ordered Mg$_{0.2}$Hg$_{0.8}$Te (001) in I$\bar{4}$m2, No. 119 by HSE06, as a correction to r²SCAN+rVV10 → surface ionisation energy by HSE06 5.07 eV, surface electron affinity by HSE06 4.48 eV
HgIF (001) in P2$_1$/m, No. 11 by HSE06, as a correction to r²SCAN+rVV10 (remark: about 1.1 eV more on a face of like energy) → surface ionisation energy by HSE06 6.54 eV, surface electron affinity by HSE06 at the most stable face 4.79 eV